First-principles data

At the DFT-LDA level, zirconium rhenium telluride (Zr2ReTe6) (C2/m) (remark: doubtful) shows a total spin moment per formula unit of 0.34 μB.